Simulation summary

| compound | symmetry | method | volume per atom [Å³/atom] |
|---|---|---|---|
| cubic MnAu$_2$Sn | Fm-3m | OFR2 | 18 |